DFT results

At the r²SCAN level, MgCo (P4/nmm) shows a distance to the convex hull of 76 meV atom⁻¹, an E_coh of 3.14 eV/atom, a DOS at EF of 0.59 per eV per atom, an unrenormalised electronic heat capacity coefficient of 2.76 mJ/(mol K²) and a theoretical density of 4.47 g/cm³.
According to r²SCAN, Sr₃LaIn₂ (No. 26) has a distance to the convex hull of 45 meV atom⁻¹, an E_coh of 2.77 eV/atom, a DOS at EF of 1.10 per eV per atom, an unrenormalised electronic heat capacity coefficient of 15.60 mJ/(mol K²) and a theoretical density of 4.68 g/cm³.